{"formula": "lithium europium hafnium fluoride LiEuHfF₇", "sg": "Cmcm, orthorhombic", "xc": "r2SCAN", "ρ [g/cm3]": 6.03, "E_compound − E_competing phases [meV/atom]": 65, "E_coh [eV atom⁻¹]": 5.50}
{"formula": "3R-CuGaO₂", "xc": "PBEsol", "average electron effective mass [m0]": 0.47}
{"formula": "hafnium tin sulfide Hf₂SnS₆", "sg": "C2/m, monoclinic", "case": "freestanding sheet, 2-layer", "xc": "r2SCAN+D3(BJ)", "cleavage energy [J/m^2]": 0.3}
{"formula": "CsH₂PO₄", "sg": "Fdd2, orthorhombic", "xc": "DD-r2SCANH with spin-orbit coupling", "calculated band gap E_g [eV]": 9.8}
{"formula": "indium aluminum nitride InAl₂N₃", "sg": "P3m1, trigonal", "xc": "HSE06", "calculated lowest direct bandgap [eV]": 2.334}
{"formula": "cesium nickel arsenide Cs₂NiAs₂", "sg": "I4/mmm, tetragonal", "xc": "r2SCAN", "remark": "the magnetic order is undecided", "magnetization M [μB/atom]": 0.0}
{"formula": "ordered GeS₀.₅Te₀.₅", "sg": "Cm, monoclinic", "case": "(010) facet, film thickness 6.0 Å", "xc": "HSE06@PBE", "calculated lowest direct bandgap [eV]": 1.075}
{"formula": "intermetallic CoPt", "case": "slab cut parallel to the (001) plane, thickness ≈ 9 Å, indexed as {10-10} in the underlying hexagonal cell, Fe substituted for the outermost Pt", "xc": "PBEsol", "nearest-neighbor distance averaged over all atoms [Å]": 2.447, "height difference Δz between the highest and lowest atoms [Å]": 6.868, "substituent–host NN distance in the slab [Å]": 2.342}
{"formula": "LaAuCd", "sg": "P-62m", "xc": "r2SCAN+rVV10", "transport spin polarization (negative if minority spins dominate) [%]": 0.0, "plasma frequency spread Δω_p (max − min) [eV]": 0.85}
{"formula": "intermetallic Ta₃NbCoOs₃", "sg": "R-3m, rhombohedral", "xc": "r2SCAN", "ρ [g/cm3]": 16.75, "E_coh [eV atom⁻¹]": 7.69, "density of states at the Fermi level [per eV per atom]": 0.84}
{"formula": "sodium indium bromide NaInBr₃", "sg": "R-3, rhombohedral", "xc": "HSE06", "calculated band gap E_g [eV]": 2.8}
{"formula": "1T-LiTiSe2", "sg": "P-3m1", "xc": "r2SCAN", "average volume per atom [Å³ per atom]": 19}
{"formula": "YAlO₃ perovskite", "xc": "PBE-1/2", "E_g^dir − E_g (PBE-1/2) [eV]": 0.00}
{"formula": "InSe (dopant: Zn, doping density: 10^17.6/cm³, growth: 350 °C at anion share 0.75)", "xc": "VASP (PBEsol with hybrid band edges)", "remark": "in holes, at the solubility limit", "log₁₀ of the upper limit on doping in cm⁻³": 3.170}
{"formula": "Fr2SiS3", "sg": "C2/m", "xc": "r2SCANh", "heat of formation [eV atom⁻¹]": -1.2}
{"formula": "chromium tantalum oxide CrTaO₄", "sg": "I4₁md, tetragonal", "xc": "PBE+U", "ρ [g/cm3]": 7.34}